Formula; Space group; System; Method; Result
RhRu₃La₂Si₄; P4̄m2; -; r2SCAN; "resistivity at 300 K (a) 35 μΩ cm; resistivity at 300 K (c) 14 μΩ cm"
BiSbS₃; Pnma; (201) surface; r²SCAN+D4; surface energy 0.31 J/m²
RhTaCa; P4/nmm; -; r2SCAN; "nearest neighbours (Ta–Rh) 2.55 Å; nearest neighbours (Ca–Rh) 3.26 Å"
Ta₂Li₁₆ON₈; R3̄; holes; r²SCAN+SOC; "Seebeck coefficient at 900 K (doping 1e+18 per cm³) 861 μV/K; Seebeck coefficient at 900 K (doping 1e+19 per cm³) 662 μV/K; Seebeck coefficient at 900 K (doping 1e+20 per cm³) 464 μV/K; Seebeck coefficient at 900 K (doping 1e+21 per cm³) 266 μV/K"
K2Cu2MgSe4; C2/m; -; r2SCAN; volume 23.6 Å³ per atom
ZnRh₄Ni; C2/m; -; r2SCAN; "nearest neighbours (Rh–Rh) 2.60 Å; nearest neighbours (Ni–Rh) 2.64 Å; nearest neighbours (Rh–Zn) 2.64 Å"
In₄ScLuS₈; C2/m; -3% (010) biaxial strain; HSE06; "density of states within about 0.4 eV of the Fermi level 0.336 states/eV per atom; energy relative to the unstrained cell 9.594 meV/atom; mean in-plane stress, positive in tension -1.950 GPa"
Hf4SnC3; P63/mmc; -; r2SCAN; "field gradient Vzz (Sn) -28.1 ×10²¹ V/m²; field gradient's asymmetry (Sn) 0.00"
SnFe₃; I4/mmm; -; r2SCAN; "mean Bader basin volume (Fe) 12.6 Å³; mean Bader basin volume (Sn) 17.7 Å³"
CoLa₃O₆; Cmc2₁; -; r²SCAN+U; "nearest neighbours (Co–O) 1.83 Å; nearest neighbours (La–O) 2.34 Å"
Mn₂N (dimanganese nitride); Pbcn; AFM stacking of FM (100) layers; PBEsol; volume 8.8 Å³ per atom
Cu₄Sc₃Si₄; Immm; -; r2SCAN; "field gradient Vzz (Cu) -1.89 ×10²¹ V/m²; field gradient's asymmetry (Cu) 0.54; quadrupole coupling size (Cu) 10.1 MHz; highest NQR line (Cu) 5.27 MHz"
VMoB; Pnma; -; r2SCAN; "permittivity at 633 nm (ε1) 3.2; permittivity at 633 nm (ε2) 27"
Ba2Ag2TeSe2; C2/m; -; r²SCAN+SOC; r2SCAN gap with the coupling 1.18 eV
Al₃Ga₄MgLa₂; P4̄m2; -; r2SCAN; "plasma frequency 3.89 eV; rms Fermi velocity 5.81 ×10⁵ m/s; resistivity times mean free path 21.7 ×10⁻¹⁶ Ω m²; lowest plasma frequency 3.11 eV; highest plasma frequency 4.23 eV; resistivity times mean free path along best axis 19.6 ×10⁻¹⁶ Ω m²"
In₃K₂Cl₈; C2/m; -; r²SCAN+rVV10; states at the Fermi level 0.17 per eV per atom